DFT results

formula & symmetry & case & functional & result \\
\hline
FeCo4Ni2Pd & Pm & - & r2SCAN meta-GGA & density of states within about 0.2 eV of the Fermi energy 0.818 states/eV per atom; electron spin polarization in an energy window around E$_F$ -65.91 %; largest single-site spin moment (m$_{max}$) 3.011 μB \\
TiAgSn & P63/mmc & - & WC & density of states within about 0.2 eV of the Fermi energy 0.843 states/eV per atom \\
Al$_2$Fe$_7$ & P$\bar{3}$m1, trigonal & - & HSE06 hybrid DFT & density of states within about 0.2 eV of the Fermi energy 0.316 states/eV per atom; electron spin polarization in an energy window around E$_F$ -20.46 %; largest single-site spin moment (m$_{max}$) 3.038 μB \\
In$_3$Rh$_2$ & P$\bar{3}$m1, trigonal & at 16 GPa & HSE03 & density of states within about 0.2 eV of the Fermi energy 0.494 states/eV per atom \\